DFT results

Crystal, Symmetry, Case, Method, Remark, Result
Na2H16SO12, P-1, -, HSE06+D3, -, calculated smallest direct gap 7.222 eV
BiTeO4, Cc, holes, r2SCAN+SOC, -, Seebeck coefficient at 300 K (doping 1e+18 per cm³) 679 μV/K; Seebeck coefficient at 300 K (doping 1e+19 per cm³) 481 μV/K; Seebeck coefficient at 300 K (doping 1e+20 per cm³) 285 μV/K; Seebeck coefficient at 300 K (doping 1e+21 per cm³) 102 μV/K
LiNbO3-type ZnTiO3, R3c, "interstitial Zn, in the growth that favours it most", r2SCAN with HSE06 band edges, further charges may be stable, formation energy with Fermi level at valence band top (charge +2) -4.27 eV
Ba2YHO3, P4/nmm, H vacancy, r2SCAN with HSE06 band edges, -, zero phonon line (hole capture at charge 0) 3.20 eV; relaxation energy (hole capture at charge 0) 0.98 eV; mean phonon energy (hole capture at charge 0) 46 meV; classical barrier to nonradiative capture (hole capture at charge 0) 1.25 eV; emission peak if radiative (hole capture at charge 0) 2.22 eV; emission width at 300 K (hole capture at charge 0) 0.59 eV
Rb3K3CaBr8, R-3m, -, r2SCAN+rVV10, -, energy above hull 21 meV/atom; cohesive energy 3.33 eV/atom; density 2.99 g/cm³
K2Mg(H2P2O7)2·2H2O, P-1, -, hybrid DFT (HSE06), -, calculated least direct gap 7.37 eV; calculated band gap with spin-orbit coupling 7.37 eV
BiGaTeO6, P-31c, -, DFT (r2SCAN), -, strongest infrared line 374 cm-1; strongest infrared line's intensity 1981 km/mol; total infrared intensity 8574 km/mol; highest polar longitudinal frequency 715 cm-1
Mg2NiAg, P4/mmm, -, DFT (r2SCAN), -, width of hyperbolic range 0.00 eV; mean interband ε2 from 800 to 2500 nm 19
Ta5Rh4Ir, P4/mmm, -, DFT (r2SCAN), -, states at the Fermi level 0.70 per eV per atom
YbGeTe3, P-31m, -, r2SCAN+rVV10, -, states at the Fermi level per eV per atom of its element (Yb 5d) 0.13; states at the Fermi level per eV per atom of its element (Yb 4f) 2.43; states at the Fermi level per eV per atom of its element (Ge 4s) 0.021; states at the Fermi level per eV per atom of its element (Ge 4p) 0.059; states at the Fermi level per eV per atom of its element (Te 5s) 0.009; states at the Fermi level per eV per atom of its element (Te 5p) 0.54
BaPdAs2, Cmcm, -, r2SCAN+SOC, "The undoped crystal's own electrons and holes change the coefficient by 10 μV/K or more up to 10²¹ per cm³ at 300 K, up to 10²¹ at 600 K and up to 10²¹ at 900 K, and the second set's often at heavier doping and lower temperature too. Those values, of which some even have their sign reversed, hang on the overlap, and on giving electrons and holes the same relaxation time. r2SCAN can close a real gap", undoped Seebeck coefficient (600 K) 1 μV/K; undoped Seebeck coefficient (900 K) -5 μV/K
Hg2ReO5, P-1, -, r2SCAN+rVV10 shifted to the HSE06 gap, -, calculated onset above band gap 0.45 eV; onset of direct absorption at 10 per μm 3.60 eV; direct absorption at 589 nm 0.00 per μm; efficiency of an ideal solar cell 0.5 μm thick by direct absorption 6.0 %
TaNbMn, I4mm, -, DFT (r2SCAN), -, absorption of a small sphere in water (400 to 700 nm) 8.0 μm²/μm³; absorption of a small sphere in water (700 to 1350 nm) 3.6 μm²/μm³
TlFeB2O6, R-3, -, DFT (r2SCAN), not the ground state, volume 10.2 Å³ per atom
GaGeO3, P-31m, temperature: 300, hybrid DFT (HSE06), -, lattice thermal conductivity along c at 300 K by the Boltzmann equation in HSE06 20.26 W/(m K)
LaNi2In, R-3m, -, SevenNet-l3i5 (machine-learned potential), -, shear modulus (Hill average) 27.51 GPa; Young's modulus (Hill average) 74.23 GPa; elastic constant C11 134.0 GPa; elastic constant C12 82.14 GPa; elastic constant C13 48.81 GPa; elastic constant C33 120.2 GPa